DFT results

[PET-MAD-S 1.6 (machine-learned potential)] RbNaZnF6 in P312: K0 = 23 GPa
[DFT (r2SCAN)] Mo4GaSe4S4 in F-43m, #216: m*_DOS (electrons) = 9.1 mₑ, Nc at 300 K = 6.9e+20 cm^-3, energy of the next same-spin conduction band above the lowest conduction band = 0.96 eV, E_CBM(opposite spin) − E_CBM = 0.83 eV, valence-band hole effective mass = 9.1 mₑ, density of states effective mass of holes = 7.8 mₑ
[DFT (PBEsol)] ordered Ga0.75Al0.25As in P-4m2, #115: calculated band-gap energy = 0.74 eV; vs measured: Ga0.75Al0.25As (alloy, F-43m): band gap = 1.81 eV (film, 300 K, direct, reflectivity)
[DFT (r2SCAN)] SnIrMg in P4/nmm, #129: V/N = 19.5 Å3/atom
[GW (G0W0 from r²SCAN)] Sr2Sc2B4O11 in P-1, #2: calculated min. direct gap = 7.97 eV, Z(VBM) = 0.79, spectral weight of the quasiparticle peak at the CBM = 0.80, calculated energy gap including spin-orbit interaction = 7.93 eV, calculated minimum vertical band gap in the presence of SOC = 7.97 eV
[DFT (r2SCAN)] Pt3Rh2 in I4/mmm, #139: formation enthalpy = -0.03 eV per atom
[DFT (r2SCAN)] AcMgH5 in Cmcm: number of 6d electrons per actinium atom in filled states = 2.0, centroid of the occupied Ac 6d PDOS (E_VBM = 0) = -2.60 eV, number of 5f electrons per actinium atom in filled states = 0.5, centroid of the occupied Ac 5f PDOS (E_VBM = 0) = -1.56 eV, number of 1s electrons per hydrogen atom in filled states = 1.3, centroid of the occupied H 1s PDOS (E_VBM = 0) = -2.35 eV
[DFT (r2SCAN)] CrSn3P6O24 in R3, #146: magnetic moment = 0.00 μB per atom